Calculated properties

[r2SCAN with HSE06 band edges] Sr3W2O9 in C2/c, F on O's site, site 8f at 0.12 0.48 0.91, in the growth that favours it most (remark: further charges may be stable): formation energy with Fermi level at valence band top (charge +1) = -2.72 eV, formation energy with Fermi level at valence band top (charge 0) = 0.85 eV
[r2SCAN and HSE06] La3MnInS7 in P6_3: electronic permittivity = 6.23, ionic permittivity = 12.0, refractive index = 2.50, birefringence = 0.032, reflectance below the gap = 0.183, electronic polarisability = 43.6 Å³ per formula unit
[DFT-r2SCAN] La2GaSi in P2_1/m: bulk modulus = 60 GPa
[DFT-r2SCAN] MnFeCoAl in F-43m: colour CIELAB (L*) = 79, colour CIELAB (a*) = -7, colour CIELAB (b*) = 9, colour CIELAB (C*) = 11
[DFT-HSE06] tetragonal SrTiO3 in I4/mcm, Sr vacancy (remark: sensitive to the host's soft mode; the perfect host can distort, which the reference lacks; the host may rearrange around v_Sr(0)): net spin moment (charge 0) = 0 μB
[DFT-PBEsol] LiAlSi2O6 in C222, Ge substituting for Al, 1 in 4: net spin moment of the cell = 1 μB, largest spin moment on one atom = 0.279 μB
[DFT-r2SCAN] CaZrPd2 in P4/mmm: resistivity times mean free path along worst axis = 15.3 ×10⁻¹⁶ Ω m²
[DFT-r2SCAN] Nd6Mg23C in Fm-3m: colour CIELAB (L*) = 84, colour CIELAB (a*) = 4, colour CIELAB (b*) = -5, colour CIELAB (C*) = 6